{"formula": "Zn2SrP2", "sg": "P-3m1", "xc": "r2SCAN", "magnetic moment [μB/atom]": 0.0}
{"formula": "Os4Sc11", "sg": "Fm-3m", "xc": "r2SCAN", "magnetic moment [μB/atom]": 0.0}
{"formula": "Mn3N2", "sg": "I4/mmm", "case": "+2% isotropic strain within the (001) plane", "xc": "OFR2", "remark": "not the ground state", "magnetic moment [μB/atom]": 1.4}
{"formula": "RuFe2Cr", "sg": "I4/mmm", "xc": "LDA", "magnetic moment [μB/atom]": 0.2}
{"formula": "CsHgGa2I8", "sg": "P-3", "xc": "r2SCAN+rVV10", "magnetic moment [μB/atom]": 0.0}
{"formula": "Cr2OSBr2", "sg": "Pmmn", "case": "at 1 gigapascals", "xc": "mBEEF", "magnetic moment [μB/atom]": 1.0}
{"formula": "Cu2Y2Sr2O7", "sg": "Ima2", "xc": "r2SCAN", "magnetic moment [μB/atom]": 0.0}
{"formula": "Rb3AgCu2Br8", "sg": "P-3m1", "xc": "r2SCAN+rVV10", "magnetic moment [μB/atom]": 0.0}
{"formula": "Ta2Sr4O9", "sg": "P-3c1", "xc": "r2SCAN", "magnetic moment [μB/atom]": 0.0}
{"formula": "Co5Al2In", "sg": "I4/mmm", "xc": "r2SCAN+SOC", "magnetic moment [μB/atom]": 0.8}
{"formula": "MnGeCl4", "sg": "C2/m", "case": "freestanding sheet, layer number N = 1", "xc": "LDA", "magnetic moment [μB/atom]": 0.8}
{"formula": "L12 Pd3Y", "xc": "r2SCAN+D3", "magnetic moment [μB/atom]": 0.0}
{"formula": "Sn2V6C", "sg": "P-62m", "xc": "r2SCAN", "magnetic moment [μB/atom]": 0.0}
{"formula": "LaAsO4", "sg": "I41/amd", "xc": "HSE06", "magnetic moment [μB/atom]": 0.0}
{"formula": "MnCu6Y4S10", "sg": "P-1", "xc": "r2SCAN", "magnetic moment [μB/atom]": 0.0}
{"formula": "Ni5IrGe2", "sg": "Pbam", "xc": "r2SCAN", "magnetic moment [μB/atom]": 0.2}